formula, symmetry, theory, remark, B/G, speed of longitudinal sound waves [km/s], shear wave velocity [km/s], mean sound velocity v_m [km/s], characteristic Debye temperature Θ [K], minimum lattice thermal conductivity κ_min [W/m-K]
MgVP2O7, P-1, r2SCAN+U, -, 1.52, 6.90, 4.09, 4.53, 606, 1.7
BaLaPd2, P2_1/m, DFT (r2SCAN), "metallic, and in good metals electrons carry most of the heat", 2.97, 3.02, 1.46, 1.64, 160, 0.36
C13H18N2O4, Cc, r2SCAN+rVV10, -, 2.88, 3.67, 1.79, 2.01, 290, 0.95
Sc2Mo4Si5, Ibam, DFT (r2SCAN), "metallic, and in good metals electrons carry most of the heat", 1.64, 7.53, 4.37, 4.85, 583, 1.5
BaLa2Ta2N6, I4/mmm, DFT (r2SCAN), -, 1.86, 5.37, 3.01, 3.35, 394, 0.99
Hf2Pt9In, P4/mmm, DFT (r2SCAN), "metallic, and in good metals electrons carry most of the heat", 2.50, 4.35, 2.22, 2.49, 293, 0.77
Pt3Zn4, R-3m, DFT (r2SCAN), "metallic, and in good metals electrons carry most of the heat", 4.45, 3.93, 1.63, 1.85, 221, 0.65
VMoGaC, P-6m2, DFT (r2SCAN), "metallic, and in good metals electrons carry most of the heat", 1.60, 6.89, 4.02, 4.46, 572, 1.5
Ba2In2Sn, C2/m, DFT (r2SCAN), "metallic, and in good metals electrons carry most of the heat", 1.51, 3.18, 1.89, 2.09, 185, 0.34
TiTaCrRh, P4mm, DFT (r2SCAN), "metallic, and in good metals electrons carry most of the heat", 3.07, 5.36, 2.56, 2.88, 350, 0.97
defect chalcopyrite mercury gallium selenide, -, r2SCAN+rVV10, -, 1.92, 3.39, 1.88, 2.09, 212, 0.46
MoF5, Pbcm, r2SCAN+U+rVV10, -, 1.62, 2.78, 1.62, 1.80, 219, 0.56
SmZrF7, P2_1/c, DFT (r2SCAN), -, 1.49, 4.48, 2.67, 2.95, 350, 0.87
Mg2Pd6BP, P-1, DFT (r2SCAN), "metallic, and in good metals electrons carry most of the heat", 4.37, 4.60, 1.92, 2.18, 262, 0.77
K3ZnH5, I4/mcm, DFT (r2SCAN), -, 1.41, 4.19, 2.53, 2.80, 323, 0.77
TiZn6, R-3m, DFT (r2SCAN), "metallic, and in good metals electrons carry most of the heat", 2.13, 4.72, 2.53, 2.83, 341, 0.89